Simulation summary

According to DFT (PBE), Na3ScF6 (space group P21/c, #14) has a unit-cell volume of 275.0 Å³ and a number of atoms in the cell of 20.
At the r2SCAN+SOC level, PdAu2Zn2 (space group R-3m, #166) shows a unit cell volume (hexagonal axes, Z = 3) of 230.6 Å³.
At the PET-OMat-S (machine-learned potential) level, HfZr5In4 (space group P4/mmm, #123) shows a conventional cell volume of 224.6 Å³, a number of formula units Z of 1 and a volume per atom of 22.46 Å³.
According to r2SCAN+rVV10, RbY2Te5 (space group Fmm2, #42) has a unit-cell volume of 2210 Å³ and a number of atoms in the cell of 64.
At the DFT (r2SCAN) level, V3WCr4 (space group P4/mmm) shows a unit-cell volume of 103.0 Å³ and a number of formula units Z of 1.
At the DFT (r2SCAN) level, Zr2Pd3Pt4 (space group C2/m, #12) shows a unit-cell volume of 291.1 Å³ and a number of formula units Z of 2.
According to GFN1-xTB (tight binding), Ga5NP4 (space group Imm2) has a unit-cell volume of 409.7 Å³, a number of formula units Z of 2 and a volume per atom of 20.49 Å³.
According to DFT (r2SCAN), Co2Ir (space group Cm, #8) has a cell volume V (Z = 4) of 146.2 Å³ and a volume per atom of 12.18 Å³.
According to r2SCAN+D4, YAgTh2Te6 (space group C2/m, #12) has a cell volume (Z = 4) of 1468 Å³ and a volume per atom of 36.71 Å³.
At the DFT (PBEsol) level, YSc2In2N5 (space group R-3m, #166) shows a unit cell volume (hexagonal axes) of 369.0 Å³, a number of formula units Z of 3 and a volume per atom of 12.30 Å³.
According to DFT (r2SCAN), VSbO4 (space group I41/a, #88) has a volume of the conventional unit cell (24 atoms) of 288.0 Å³.
According to DFT (r2SCAN), LaMoGe3 (space group P63/mmc, #194) has a unit-cell volume of 198.7 Å³ and a number of formula units Z of 2.